Calculated properties

Formula; Space group; System; Method; Result
CoPtNi3Al3; P4mm; -; MACE-MPA-0 (machine-learned potential); "shear modulus (Hill average) 69.37 GPa; Young's modulus (Hill average) 184.5 GPa; elastic constant C11 220.8 GPa; elastic constant C12 153.4 GPa; elastic constant C13 163.4 GPa; elastic constant C33 224.6 GPa"
triclinic Br₃ClS₄Zr₂; P1; -; SevenNet-0+D3(BJ) (machine-learned potential); "shear modulus (Hill average) 9.72 GPa; Young's modulus (Hill average) 25.39 GPa; Poisson's ratio (Hill average) 0.306"
tetragonal HgPt₆Ti; P4/mmm; -; PET-OMat-S (machine-learned potential); "shear modulus (Hill average) 61.75 GPa; Young's modulus (Hill average) 167.8 GPa; elastic constant C11 263.4 GPa; elastic constant C12 171.3 GPa; elastic constant C13 165.9 GPa; elastic constant C33 248.6 GPa"
monoclinic CdHg₃SSe₃; Pm; -; PET-MAD-S 1.6 (machine-learned potential); "shear modulus (Hill average) 13.53 GPa; Young's modulus (Hill average) 37.15 GPa; highest zone-centre vibration of the computed cell 247.7 cm⁻¹; energy of mixing from Cd4SSe3 and Hg4SSe3 in the Pm structure 1.627 meV/atom; Poisson's ratio (Hill average) 0.373; longitudinal speed of sound in a polycrystal 3.058 km/s"
monoclinic Ag₃NiPd; P2/m; -; EAM (force field); "shear modulus (Hill average) 39.22 GPa; Young's modulus (Hill average) 106.8 GPa; highest zone-centre vibration of the computed cell 217.1 cm⁻¹; energy of mixing from Pd4Ni and Ag4Ni in the R-3m structure 46.53 meV/atom; Poisson's ratio (Hill average) 0.361; longitudinal speed of sound in a polycrystal 4.151 km/s"
orthorhombic Co₁₀RhRu₅; C222; -; PET-OMat-S (machine-learned potential); "shear modulus (Hill average) 117.5 GPa; Young's modulus (Hill average) 280.6 GPa; Poisson's ratio (Hill average) 0.194; longitudinal speed of sound in a polycrystal 5.424 km/s; transverse speed of sound in a polycrystal 3.342 km/s; elastic Debye temperature 482.0 K"
monoclinic AuCa₂Ge₂; C2/m; -; PET-MAD-S 1.6 (machine-learned potential); "shear modulus (Hill average) 34.40 GPa; Young's modulus (Hill average) 85.57 GPa; Poisson's ratio (Hill average) 0.244; longitudinal speed of sound in a polycrystal 4.064 km/s; transverse speed of sound in a polycrystal 2.365 km/s; elastic Debye temperature 275.4 K"
orthorhombic Co₄Ge₄Nb₃; Immm; -; MACE-MPA-0 (machine-learned potential); "shear modulus (Hill average) 89.75 GPa; Young's modulus (Hill average) 236.3 GPa; highest zone-centre vibration of the computed cell 315.8 cm⁻¹; Poisson's ratio (Hill average) 0.316; longitudinal speed of sound in a polycrystal 6.232 km/s; transverse speed of sound in a polycrystal 3.230 km/s"
orthorhombic CoIr₂W; Amm2; -; MACE-MPA-0 (machine-learned potential); "shear modulus (Hill average) 189.3 GPa; Young's modulus (Hill average) 483.1 GPa; Poisson's ratio (Hill average) 0.276; longitudinal speed of sound in a polycrystal 5.701 km/s; transverse speed of sound in a polycrystal 3.170 km/s; elastic Debye temperature 437.9 K"
tetragonal SiZr₂; I4/mcm; -; PET-OMAD-S (machine-learned potential); "shear modulus (Hill average) 72.94 GPa; Young's modulus (Hill average) 180.2 GPa; elastic constant C11 203.6 GPa; elastic constant C12 60.28 GPa; elastic constant C13 79.80 GPa; elastic constant C33 172.8 GPa"
monoclinic CoF₅Y; C2/c; -; PET-OMat-S (machine-learned potential); "shear modulus (Hill average) 33.09 GPa; Young's modulus (Hill average) 88.13 GPa; Poisson's ratio (Hill average) 0.332; longitudinal speed of sound in a polycrystal 5.851 km/s; transverse speed of sound in a polycrystal 2.936 km/s; elastic Debye temperature 397.5 K"
monoclinic Co₅Pd₂Pt₂; C2/m; -; EAM (force field); "shear modulus (Hill average) 61.24 GPa; Young's modulus (Hill average) 167.7 GPa; Poisson's ratio (Hill average) 0.369; longitudinal speed of sound in a polycrystal 4.765 km/s; transverse speed of sound in a polycrystal 2.173 km/s; elastic Debye temperature 312.0 K"
monoclinic La₂O₆PtZn; C2/m; -; MACE-MPA-0 (machine-learned potential); "shear modulus (Hill average) 31.18 GPa; Young's modulus (Hill average) 87.03 GPa; Poisson's ratio (Hill average) 0.396; longitudinal speed of sound in a polycrystal 4.728 km/s; transverse speed of sound in a polycrystal 1.964 km/s; elastic Debye temperature 281.1 K"
Zn2Al2Se3Te2; P-3m1; -; rVV10; "shear modulus (Hill average) 17.72 GPa; Young's modulus (Hill average) 45.78 GPa; elastic constant C11 76.84 GPa; elastic constant C12 31.90 GPa; elastic constant C13 15.33 GPa"
cubic CaNaSiTl; F4̄3m; -; PBEsol; "shear modulus (Hill average) 23.07 GPa; Young's modulus (Hill average) 57.46 GPa; elastic constant C11 66.58 GPa; elastic constant C12 23.18 GPa; elastic constant C44 24.03 GPa; Poisson's ratio (Hill average) 0.246"
Sr2AlNbO6; C2/m; on the lattice of Sr2TiNbO6; PBEsol; "shear modulus (Hill average) 91.76 GPa; Young's modulus (Hill average) 226.2 GPa; Poisson's ratio (Hill average) 0.232; longitudinal speed of sound in a polycrystal 7.069 km/s; transverse speed of sound in a polycrystal 4.174 km/s"